First-principles data

compound; symmetry; system; method; remark; result
BiIn4Te3; I4/mmm; -; r²SCAN+rVV10; -; mean interband ε2 from 800 to 2500 nm 11
PtRu3Y4; Pmmm; -; r2SCAN; -; "width of hyperbolic range 0.00 eV; mean interband ε2 from 800 to 2500 nm 24"
MgO6PbTl2; R3; -; r²SCAN shifted to the HSE06 gap; -; "refractive index at long wavelengths 2.36; electronic permittivity 5.56; refractive index at 589 nm 2.68; birefringence at long wavelengths 0.106; birefringence at 589 nm 0.197; onset of direct absorption at 1 per μm 1.74 eV"
amorphous SiO2/largely crystalline HfO2 with an oxide layer of 75% Ce and 25% Sr; -; -; r2SCAN; a learned potential made the glass; "threshold shift -0.599 V; added thickness 2.842 Å; energy per cation from its crystalline oxide 0.130 eV"
CdBeO2; I-42d; -; r2SCAN; signs depend on the cell's orientation; "electrons' part of the Pockels coefficient (r63) 0.89 pm/V; electrons' part of the Pockels coefficient (r41) 0.90 pm/V"
AuBi2Sr(100); P4/nmm; 7.1 Å film; HSE06; -; density of states within about 0.2 eV of the Fermi level 0.657 states/eV per atom
LaNOSr; R3m; at 600 K; r2SCAN; -; "lattice thermal conductivity (a) 3.1 W/(m K); lattice thermal conductivity (b) 3.1 W/(m K); lattice thermal conductivity (c) 2.1 W/(m K)"
La4NiIn12; Im-3m; -; r2SCAN; -; "mean Bader charge (La) 1.26 e; mean Bader charge (Ni) -0.46 e; mean Bader charge (In) -0.38 e"
HfTi2C2; R-3m; -; HSE06; -; calculated band gap 0.00 eV
La3ZnGa3Ge2; P-62m; -; r2SCAN; -; "elastic constant (C11) 85.4 GPa; elastic constant (C12) 65.4 GPa; elastic constant (C13) 48.1 GPa; elastic constant (C33) 127 GPa; elastic constant (C44) 50.8 GPa"
stannite Ag2CdGeSe4; -; Cd_Ag defect, in the growth that favours it most; r²SCAN+rVV10 with HSE06 band edges; further charges may be stable; "formation energy with Fermi level at valence band top (charge +1) -0.40 eV; formation energy with Fermi level at valence band top (charge 0) 0.47 eV"
Cl6S8W; P-1; -; r²SCAN+rVV10; -; formation energy -0.53 eV per atom
LiNiPdSc; F-43m; on the lattice of MgScPdNi; HSE06; -; "density of states within about 0.2 eV of the Fermi level 0.380 states/eV per atom; largest spin moment on one atom 0.001 μB"
AuCsP; Cmce; temperature: 300; Boltzmann equation in r²SCAN+rVV10; -; "mean lattice thermal conductivity in r2SCAN with dispersion forces at 300 K 1.85 W/(m K); lattice thermal conductivity in its worst direction at 300 K by the Boltzmann equation in r2SCAN 0.92 W/(m K); ratio of the best direction's lattice thermal conductivity to the worst's at 300 K by the Boltzmann equation in r2SCAN 2.75; mean width of the phonons, as a share of their frequency, at 300 K by the Boltzmann equation in r2SCAN 1.28 %; share of the lattice thermal conductivity that is tunnelling between modes at 300 K by the Boltzmann equation in r2SCAN 4.68 %"
Ag2Sr5Zn(101); I4/mcm; outermost layer a half layer of Sr, subsurface Sr and Ag; r2SCAN; -; outer atoms move out from slab middle (Sr) -0.06 Å
AgTaO3/CaSnO3 on SrZr0.25Ti0.75O3(001); -; -; a dielectric-dependent hybrid+SOC; -; "hole barrier from the first layer into the second 1.32 eV; calculated first layer's gap 3.28 eV; calculated second layer's gap 4.97 eV"
AgCs3Se; P2_1/m; -; HSE06; -; "calculated least direct gap 0.31 eV; calculated band gap with spin-orbit coupling 0.16 eV; calculated least direct gap with spin-orbit coupling 0.30 eV"
Al3BC3; P6_3cm; V_B defect, site 4b at 1/3 2/3 0.26; HSE06; further charges may be stable; "transition level above valence band (+3/+2) 0.48 eV; transition level below conduction band (+3/+2) 2.09 eV; transition level above valence band (+2/+1) 0.70 eV; transition level below conduction band (+2/+1) 1.88 eV; transition level above valence band (+1/0) 0.97 eV; transition level below conduction band (+1/0) 1.61 eV"
AlBiO6Sr2; I4/m; -; r2SCAN; -; "electron mass (in the ab plane) 0.43 m_e; electron mass (along c) 0.35 m_e"
Ru3Ta2Zn; P4/mmm; Ta and Zn on each other's sites, charge: 0; r2SCAN; -; energy to exchange two nearby atoms -0.04 eV
Cl8K3Na3V; R-3m; -; r²SCAN+SOC; -; "magnetic anisotropy constant 0.0035 MJ/m³; magnetic anisotropy energy 0.0086 meV per magnetic atom; spin magnetisation 0.09 T"
C24H20O10S2; P-1; -; r²SCAN+rVV10 shifted to the HSE06 gap; -; "onset of direct absorption at 1 per μm 3.37 eV; calculated onset above band gap 0.15 eV; onset of direct absorption at 10 per μm 3.56 eV; direct absorption at 589 nm 0.00 per μm; efficiency of an ideal solar cell 0.5 μm thick by direct absorption 1.9 %"
AsCr6Ga; R-3; -; r2SCAN; -; volume 14.5 Å³ per atom
AsCoO4; I4_1md; at 300 K; r²SCAN+U; -; "lattice thermal conductivity (a) 29 W/(m K); lattice thermal conductivity (b) 29 W/(m K); lattice thermal conductivity (c) 55 W/(m K)"